DFT results

Crystal	Symmetry	Theory	Result
ZnTe	F-43m	DFT (r2SCAN)	volume of the conventional unit cell (8 atoms) 229.0 Å³
Al9BAsN9	P3m1	r2SCAN+rVV10	volume of the conventional unit cell (Z = 1) 214.6 Å³; volume per atom 10.73 Å³